Simulation summary

With r2SCAN, we obtain for V5S4 (space group I4/m) (remark: the magnetic order is undecided) an absolute spin polarisation at the Fermi level of 7 %.
With r2SCAN, we obtain for KTcO3 (space group Pm-3m) an absolute spin polarisation at the Fermi level of 0.0 %.